Computed values

| compound | symmetry | case | theory | result | measured |
|---|---|---|---|---|---|
| YNiF₇ | P312 | - | r2SCAN+U | computed minimum vertical gap between the valence and conduction bands 2.32 eV | - |
| Fe₃Co₃Ge₂ | P-4m2 | - | r2SCAN | formation energy from the elements -0.2 eV atom⁻¹ | - |
| RuPo₂ | F-43m | - | r2SCAN+rVV10 | net magnetization 0.0 μ_B/atom | - |
| ReNF₅ | P-1 | - | r2SCAN+rVV10 | density 5.20 g/cm³; atomisation energy per atom 4.45 eV atom⁻¹ | - |
| Cs₂AuBr | Fm-3m | - | r2SCAN+rVV10 | density 5.92 g/cm³; signed distance to the hull of all other phases (positive above) 18 meV/atom; atomisation energy per atom 2.88 eV atom⁻¹ | - |
| HfMoN2 | P-6m2 | neutral Hf vacancy, 32-atom cell, from the pure elements | PBE | energy of formation 2.9 eV | - |
| P₂SeS₂ | Cm | - | r2SCAN | net magnetization 0.0 μ_B/atom | - |
| Ru₂ReGa | Fm-3m | - | r2SCAN | largest atom-resolved magnetic moment 1.24 Bohr magnetons; μ_0M_s 0.00 T; energetic preference for ferromagnetism over the lowest-lying alternative ordering -90 meV per magnetic atom | - |
| β-OsP₄ | - | - | HSE06 | computed energy gap 2.0 eV | band gap 0.6 eV (h, triclinic, powder, 450 to 500 K, thermal gap, twice the resistivity activation energy, resistivity vs temperature) |
| In2TeSe | R3m | - | PBE+D4 | lowest zone-center optical phonon frequency (negative if imaginary) 35.56 1/cm | - |
| HfRu₇B | Pmma | - | r2SCAN | density 12.18 g/cm³; signed distance to the hull of all other phases (positive above) 289 meV/atom; atomisation energy per atom 6.30 eV atom⁻¹; density of states at the Fermi energy 0.76 per eV per atom | - |
| CaHg | R-3m | - | PBEsol | mean atomic volume 26 Å3/atom | - |
| CsPdF₄ | P4/mbm | - | r2SCAN | net magnetization 0.0 μ_B/atom | - |
| Be₂VO₃F₃ | P2₁ | - | r2SCAN | computed energy gap 3.1 eV | - |
| Nb2CP | P63/mmc | - | r2SCAN | electronic density of states near the Fermi level (within about 0.2 eV) 0.313 states/eV per atom | - |
| Cs₂ThF₆ | Fm-3m | - | r2SCAN+rVV10 | shear modulus of elasticity 3 GPa; Young's modulus (Y) 9 GPa | - |